First-principles data

1. CsCoPdF6 [Imma]: r2SCAN+U shifted to the HSE06 gap refractive index n (λ → ∞) 1.84, high-frequency dielectric constant 3.40, index of refraction n for 589 nm light 2.37, optical birefringence (λ → ∞) 0.221, double refraction for 589 nm light 0.736, direct absorption onset at α = 1 μm⁻¹ 1.98 eV
2. ScCrMn [I212121]: r2SCAN maximum integrated spin magnetization within an atomic sphere 3.62 Bohr magnetons, total energy of the lowest non-AM ordering minus that of the lowest AM ordering -18 meV per magnetic atom
3. barium triselenide [P21212]: r2SCAN+rVV10 dE_g/dP -15.1 meV/GPa, calculated band gap volume deformation potential 0.47 eV, calculated aV (lowest direct gap) -0.39 eV, bulk modulus (K) 31.1 GPa
4. SrCa4Ir [Immm]: r2SCAN mean Bader charge on strontium atoms 0.74 e, mean Bader charge on calcium atoms 0.69 e, mean Bader charge on iridium atoms -3.52 e
5. Sr3Ta2O8 [C2/c], hole carriers: HSE06 with spin–orbit coupling (remark: The holes are so heavy that they may hop rather than move in bands, which the calculation assumes) S (300 K, doping 1e+18 cm⁻³) 750 μV/K, S (300 K, doping 1e+19 cm⁻³) 552 μV/K, S (300 K, doping 1e+20 cm⁻³) 353 μV/K, S (300 K, doping 1e+21 cm⁻³) 149 μV/K
6. Ti2P [P-62m], (20-21) surface: r2SCAN specific surface energy 2.04 J/m^2
7. Ge2SiSe4 [P21/c]: r2SCAN+rVV10 (remark: without LO-TO splitting) highest-frequency Γ mode without LO–TO splitting 444 cm-1
8. SrAu3Sn [P4/nmm]: r2SCAN density 10.90 g/cm³, mean nearest-neighbour distance 2.826 Å, a-axis lattice constant 6.498 Å, unit-cell edge length c 5.754 Å, average distance from the Sn site to its 5 nearest neighbors 2.695 Å